When Pb3Se2S (P63/mmc) is calculated with r²SCAN+rVV10, the net magnetic moment is 0.00 μB/atom.

When BeZn3Se3Te (P3m1) is calculated with DFT (LDA), the calculated smallest direct gap is 0.509 eV.

When CdAg2SiSSe3 (Cm) (biaxially strained by -1% in the (001) plane) is calculated with DFT-PBEsol, the lowest optical phonon at the zone centre (negative if imaginary) is 28.61 cm⁻¹.

When AlCuCoTi (Pmmm) is calculated with LAK, the density of states within about 0.2 eV of the Fermi level is 0.695 states/eV per atom and the mean Fermi velocity is 3.399 10⁵ m/s.